Q: What does r²SCAN+rVV10 give for triclinic Ag2AsPSe4 (#1)?
A: The electron occupation of the 4d subshell per silver atom is 9.8, the DOS-weighted average of E − E_VBM over occupied Ag 4d states is -3.52 eV, the electron occupation of the 4s subshell per arsenic atom is 1.8, the DOS-weighted average of E − E_VBM over occupied As 4s states is -10.54 eV, the electron occupation of the 4p subshell per arsenic atom is 2.9 and the electron occupation of the 3p subshell per phosphorus atom is 3.0.

Task: estimate the r²SCAN result for Nb2MoZn6 (P3m1).
Answer: theoretical energy band gap 0.00 eV

Q: What does r²SCAN+rVV10 give for monoclinic PaCeBa2S6 (#14)?
A: The width of the fully spin-polarized energy window below the VBM is 1.92 eV and the E_CBM(opposite spin) − E_CBM is 0.01 eV.

Q: What does r²SCAN+rVV10 give for triclinic CuSe6Br2 (#2)?
A: The copper electric field gradient (Vzz) is -6.21 ×10²¹ V/m², the EFG asymmetry parameter η at the Cu site is 0.25, the magnitude of CQ(Cu) is 33.0 MHz, the highest NQR transition frequency for Cu is 16.7 MHz, the bromine electric field gradient (Vzz) is 24.2 ×10²¹ V/m² and the EFG asymmetry parameter η at the Br site is 0.14.

Task: estimate the r²SCAN+U result for anapaite (Ca2Fe(PO4)2·4H2O).
Answer: shear elastic modulus 33.1 GPa, elastic modulus 86.0 GPa, Poisson ratio 0.30, density 2.83 g/cm³, hydrostatic bulk modulus 70.3 GPa and elastic anisotropy index Aᵁ 0.77
Measurements on it find a density of 2.83 g/cm³ (anapaite, specific gravity of mineral).

Q: What does r²SCAN+SOC give for electrons in La2O2(SO4) (C2/c)?
A: The (S²σ/τ)_max at room temperature subject to abs(S) ≥ 100 μV/K is 5.7 ×10¹⁰ W/(m K² s).

Q: What does RPA@PBEsol give for tetragonal Ni2TiZrGe4 (#99) (remark: doubtful: it includes the strain energy of another functional's geometry)?
A: The formation enthalpy is -0.52 eV/atom.

Task: estimate the r²SCAN+rVV10 result for monoclinic ScKRb2Br6 (#12).
Answer: energy separation between the two highest valence bands 0.01 eV

Task: estimate the linear response in r²SCAN result for cubic GaTc2Mo (#225) (spin-orbit: if heavy).
Answer: λep (r2SCAN, with any SOC correction) 0.50

Q: What does PBEsol give for hexagonal SnAlHf4C2 (#187)?
A: The minimum optical phonon frequency ω_min at the Γ point (imaginary modes negative) is 53.47 cm^-1, the phonon-limited basal-plane resistivity at room temperature is 13.60 micro-ohm cm, the c-axis resistivity due to electron-phonon scattering at room temperature is 27.71 micro-ohm cm, the electron-phonon coupling strength λ is 0.246 and the electron mean free path at room temperature is 11.93 nm.

Task: estimate the r²SCAN result for monoclinic CeBaCs2O4 (#10).
Answer: barium electric field gradient (Vzz) 24.1 ×10²¹ V/m², EFG asymmetry parameter η at the Ba site 0.96, magnitude of CQ(Ba) 138 MHz, highest NQR transition frequency for Ba 78.6 MHz, cerium electric field gradient (Vzz) 24.5 ×10²¹ V/m² and EFG asymmetry parameter η at the Ce site 0.43

Task: estimate the r²SCAN result for La6PtAg5 (Cmmm).
Answer: absorptive part of the interband relative permittivity at 0.5 eV 58, absorptive part of the interband relative permittivity at 0.75 eV 33, absorptive part of the interband relative permittivity at 1 eV 23, absorptive part of the interband relative permittivity at 1.25 eV 17, absorptive part of the interband relative permittivity at 1.5 eV 14 and absorptive part of the interband relative permittivity at 2 eV 12